Simulation summary

r²SCAN gives orthorhombic Mg4BaSi2 [Cmmm] a convex hull distance ΔE_hull of 35 meV per atom, an E_coh of 2.87 eV/atom, a total density of states (TDOS) at E_F of 0.28 per eV per atom, an unrenormalised electronic heat capacity coefficient of 4.55 mJ/(mol K²) and a volumetric mass density of 2.91 g cm⁻³.

PBEsol+DMFT gives Co5In2Ni [R3m] an electronic specific-heat coefficient γ of 140.40 mJ/(mol K²).